Calculated properties

r2SCAN+rVV10 predicts that LaNdMn₂As₂Te₂(101) surface (Pmm2) has an E_surf of 0.9 J/m2.
r2SCAN shifted to the HSE06 gap predicts that RbKPbO3 (C2/c) has a refractive index in the long-wavelength limit of 1.85, an optical permittivity ε_opt of 3.42, an index of refraction n for 589 nm light of 1.92, an optical anisotropy Δn in the long-wavelength limit of 0.132, a birefringence Δn at 589 nm of 0.151 and an Abbe number V_d of 13.
r²SCAN gives the Ti 2p core level of Ti7SiN8 (Fm-3m) (reference: titanium, in space group 194) a binding energy relative to the Fermi level of 454.54 eV, a XPS binding energy shift of 0.74 eV, an initial-state term of the binding energy shift ΔE_B of 0.88 eV and a screening contribution to the core-level shift of -0.14 eV.
SOGGA11 gives Sn₅SSe₃Te (I4mm) (+2% uniaxial deformation along [001]) a total energy per atom referenced to zero strain of 4.893 meV per atom and a uniaxial stress σ (positive in tension) of 3.070 GPa.
r²SCAN gives In₄Al₃PAs₆ (R3m) an effective mass of electrons of 0.07 m0.
r²SCAN predicts that LiPaNpO₆ (lithium protactinium neptunium oxide) (P3̄1c) has an energy above the convex hull of 43 meV per atom, a cohesive energy (E_coh) of 6.46 eV/atom, a ρ of 8.02 g/cm³ and a formation energy per atom including spin-orbit coupling of -3.247 eV/atom.
r²SCAN predicts that the Y-Mg-Ni-Sn compound Y₂MgNi₄Sn₃ (P4̄m2) has a product of resistivity and electron mean free path along the least favourable axis of 22.5 ×10⁻¹⁶ Ω m².
rVV10 predicts that Pt-site Pd in 1T-platinum disulfide (on 1 of 9 sublattice sites) has a theoretical HOMO-LUMO gap of 0.156 eV.
r²SCAN predicts that La3Ag4Si4 (Immm) has an unscreened plasma energy of the conduction electrons of 2.64 eV, a lowest bare plasma energy over all polarisations of 1.94 eV, a position of the lowest plasmon resonance of 13.41 eV, a solar-weighted absorptance of an optically thick sample of 51 %, a light transmittance τ_v of a 10 nm layer of 23 % and an energy width ΔE of the hyperbolic window of 0.00 eV.
r2SCAN+U+rVV10 shifted to the HSE06 gap gives ZnMoF₆ (zinc molybdenum fluoride) (C2/m) a refractive index along the b axis at 589 nm of 1.60, a refractive index n for 589 nm light polarised at 36° to the c axis of 1.68 and a refractive index at 589 nm in a direction 49° from the a axis of 1.70.
HSE gives Ba3Fe2TiO9 (P63mc) an optical permittivity ε_opt of 6.23, a refractive index n of 2.50, an optical anisotropy Δn of 0.058, a below-bandgap Fresnel reflectance of 0.183 and an optical polarizability of 29.7 Å³ per formula unit.
r2SCAN+rVV10 predicts that BaPt₂Sb₂ (barium platinum antimonide) (C2/m) has a per-atom electron population of the occupied Ba(5p) states of 6.0, an E_F-referenced center of mass of the occupied Ba 5p partial DOS of -13.62 eV, a per-atom electron population of the occupied Pt(5d) states of 9.2, an E_F-referenced center of mass of the occupied Pt 5d partial DOS of -3.36 eV, a per-atom electron population of the occupied Sb(5s) states of 1.7 and an E_F-referenced center of mass of the occupied Sb 5s partial DOS of -9.67 eV.
r²SCAN predicts that ScTi₂PtN (scandium titanium platinum nitride) (I4/mcm) has an electric field gradient V_zz at Sc of -4.54 ×10²¹ V/m², a η of the EFG at Sc of 0.00, a magnitude of the Sc quadrupole coupling constant of 24.2 MHz, a highest Sc NQR frequency of 5.18 MHz, an electric field gradient V_zz at Ti of -5.66 ×10²¹ V/m² and a η of the EFG at Ti of 0.92.
r²SCAN gives Ca₂C (calcium carbide) (P4/mmm) a bulk elastic modulus of 29 GPa.
r²SCAN predicts that MgIn2Sn6 (C2/m) has a DOS at E_F of 0.043 per eV per atom.
r2SCAN + SOC gives holes in low-temperature monoclinic BaBiO3 (P21/c) (remark: The undoped crystal's own electrons and holes change the coefficient by 10 μV/K or more up to 10¹⁸ per cm³ at 300 K, up to 10²⁰ at 600 K and up to 10²⁰ at 900 K, and the second set's often at heavier doping and lower temperature too. Those values, of which some even have their sign reversed, hang on the gap, and on giving electrons and holes the same relaxation time. r2SCAN usually makes a gap too narrow. HSE06 gives these bands a gap of 0.60 eV) a S at carrier concentration 1e+18 cm⁻³ and T = 600 K of -42 μV K⁻¹, a S at carrier concentration 1e+19 cm⁻³ and T = 600 K of 122 μV K⁻¹, a S at carrier concentration 1e+20 cm⁻³ and T = 600 K of 292 μV K⁻¹ and a S at carrier concentration 1e+21 cm⁻³ and T = 600 K of 110 μV K⁻¹.